Computed values

compound	symmetry	case	method	remark	result
As1 Ga1 Ge1 S1	No. 156	-	r²SCAN+rVV10 and r²SCAN	-	elastic tensor component C11 126 GPa; elastic tensor component C12 28.3 GPa; elastic tensor component C13 13.6 GPa; elastic tensor component C33 27.0 GPa; elastic tensor component C44 10.5 GPa; elastic tensor component C14 -6.0 GPa
Co3 Ta2 Te10	No. 12	-	r²SCAN+rVV10	-	density 7.93 g/cm3; formation energy ΔEcp relative to the most competing phases 31 meV per atom; cohesive energy of the solid 4.04 eV per atom; N(EF) 0.33 per eV per atom
Mo1 Se6 Te2 W3	No. 187	-	HSE06 + spin-orbit coupling	-	intrinsic carrier concentration ni at T = 600 K 6.1e+15 cm^-3; intrinsic carrier concentration ni at T = 900 K 3.7e+17 cm^-3
Co8 O32 Os1 S7	No. 6	-	r²SCAN+U	-	formation enthalpy -1.42 eV per atom
Cu1 La1 Se2	No. 10	-	HSE06	-	calculated direct gap Eg^dir 2.03 eV; bandgap calculated with spin–orbit coupling (SOC) 1.79 eV
Ca1 Se4 Sn3	No. 65	neutral tin on the selenium site (next to 1 Ca and 5 Sn), relative to the pure elements, supercell of 32 atoms	SOGGA	-	energy of formation 2.14 eV
Cu1 Ga1 Hg2 Te4	No. 121	-	r²SCAN+D3(BJ)-ATM	-	average volume per atom 30.8 Å^3/atom
alpha-Si3N4	-	tantalum at an interstitial site	DD-RSH-CAM	further charges may be stable	300 K emission peak width (FWHM) for capture of a CBM electron by the +2 charge state 0.54 eV
Ag2 Cu1 Mg1	No. 225	-	r2SCAN	-	absorption cross section per unit volume of a small sphere in water from 400 to 700 nm 36 μm²/μm³; absorption cross section per unit volume of a small sphere in water from 700 to 1350 nm 0.45 μm²/μm³
V2Pd2C	R-3m	-	r2SCAN	-	absorption cross section per unit volume of a small sphere in water from 400 to 700 nm 12 μm²/μm³; absorption cross section per unit volume of a small sphere in water from 700 to 1350 nm 5.0 μm²/μm³
B1 Fe1	No. 187	-	r2SCAN	without LO-TO splitting	highest Γ-point phonon frequency 635 cm⁻¹
perovskite LiNiH3	-	-	r2SCAN	-	ħω_ph at 50% of cumulative ρ(77 K) 26 meV